- monoclinic ordered K0.5Na0.5SbS2 in P2/c: r2SCAN+rVV10 change of the mean refractive index with pressure 76.42 10⁻³ per GPa, largest stress-optic coefficient 106.8 per TPa, largest acousto-optic figure of merit for longitudinal sound 322.2 10⁻¹⁵ s³/kg, largest Brillouin figure n⁷p²/ρv 6895.3 10⁻⁹ m² s/kg
- orthorhombic Cs2TeS2 in Cmc2_1: r2SCAN+rVV10 change of the mean refractive index with pressure 103.06 10⁻³ per GPa, largest stress-optic coefficient 99.4 per TPa, largest acousto-optic figure of merit for longitudinal sound 364.9 10⁻¹⁵ s³/kg, largest Brillouin figure n⁷p²/ρv 6024.3 10⁻⁹ m² s/kg
- CaBiO2I in I4mm: r2SCAN+rVV10 change of the mean refractive index with pressure 15.73 10⁻³ per GPa, largest stress-optic coefficient 15.77 per TPa, largest acousto-optic figure of merit for longitudinal sound 35.2 10⁻¹⁵ s³/kg
- orthorhombic RaBiO2Br in Cmcm: r2SCAN+rVV10 change of the mean refractive index with pressure 20.96 10⁻³ per GPa, largest stress-optic coefficient 16.64 per TPa, largest acousto-optic figure of merit for longitudinal sound 32.5 10⁻¹⁵ s³/kg, largest Brillouin figure n⁷p²/ρv 362.3 10⁻⁹ m² s/kg
- β-CsBiS2 in P2_1/c: r2SCAN+rVV10 change of the mean refractive index with pressure 56.00 10⁻³ per GPa, largest stress-optic coefficient 58.87 per TPa, largest acousto-optic figure of merit for longitudinal sound 208.22 10⁻¹⁵ s³/kg, largest Brillouin figure n⁷p²/ρv 2685 10⁻⁹ m² s/kg
- monoclinic ordered Cs2GeBr0.5Cl3.5 in Cm: r2SCAN+rVV10 change of the mean refractive index with pressure 111.12 10⁻³ per GPa, largest stress-optic coefficient 140.81 per TPa, largest acousto-optic figure of merit for longitudinal sound 1074.1 10⁻¹⁵ s³/kg, largest Brillouin figure n⁷p²/ρv 8398.7 10⁻⁹ m² s/kg
- tetragonal lithium platinum hydride Li2PtH4 in I4/mmm: r2SCAN+rVV10 change of the mean refractive index with pressure 22.28 10⁻³ per GPa, largest stress-optic coefficient 39.1 per TPa, largest acousto-optic figure of merit for longitudinal sound 28.89 10⁻¹⁵ s³/kg, largest Brillouin figure n⁷p²/ρv 521 10⁻⁹ m² s/kg
- monoclinic lithium hexatitanate in C2/m: r2SCAN+rVV10 change of the mean refractive index with pressure 0.38 10⁻³ per GPa, largest stress-optic coefficient 31 per TPa, largest acousto-optic figure of merit for longitudinal sound 1.56 10⁻¹⁵ s³/kg, largest Brillouin figure n⁷p²/ρv 182.6 10⁻⁹ m² s/kg